compound & space group & theory & stiffness matrix element C13 [GPa] & stiffness matrix element C33 [GPa] & stiffness matrix element C44 [GPa] & polycrystalline Poisson's ratio ν (Hill average) \\
\hline
MgBi2Te4 & R-3m & rVV10 & 24.75 & 46.36 & 21.75 & 0.276 \\